{"formula": "MgSnP2O8", "sg": "C2/m", "case": "-1.5% biaxial strain in the (100) plane", "xc": "DFT-PBEsol", "energy relative to the unstrained cell [meV/atom]": 3.536, "mean in-plane stress, positive in tension [GPa]": -3.384}